Computed values

Task: estimate the r2SCAN meta-GGA result for U2Ir3Ga in P63/mmc.
Answer: heat of formation -0.75 eV/atom

Q: What does DFT-LDA give for monoclinic SbInSe2 in No. 8 (remark: doubtful: it includes the strain energy of another functional's geometry)?
A: The heat of formation is -0.23 eV/atom.

Q: What does r2SCAN+rVV10 give for rhombohedral TlAgPb2Cl6 in No. 146?
A: The heat of formation is -1.19 eV/atom.

Task: estimate the r2SCAN+rVV10 result for monoclinic K2Ce2PuSe6 in No. 12.
Answer: heat of formation -1.89 eV/atom

Task: estimate the HSE06 hybrid DFT result for monoclinic NiMnO3 in No. 12.
Answer: heat of formation -1.56 eV/atom

Task: estimate the LDA+SOC result for cubic BaNa2Mg in No. 225.
Answer: heat of formation 0.06 eV/atom

Q: What does DFT (PBEsol) give for Ag2MoI4O14 in C2/c?
A: The heat of formation is -0.64 eV/atom.

Q: What does PET-OMAD-S (machine-learned potential) give for Sn3Si2 in R3m?
A: The heat of formation is 0.12 eV/atom.

Q: What does r2SCAN+rVV10 give for CsCuZrTeS2 in Cmcm?
A: The heat of formation is -1.30 eV/atom.

Task: estimate the r2SCAN meta-GGA result for orthorhombic PtBi2 (platinum dibismuthide) in No. 58.
Answer: heat of formation -0.28 eV/atom

Task: estimate the r2SCAN meta-GGA result for Dy3Ni6Si2 in Im-3m.
Answer: heat of formation -0.67 eV/atom

Q: What does r2SCAN meta-GGA give for trigonal CsHgScF6 in No. 149?
A: The heat of formation is -3.09 eV/atom.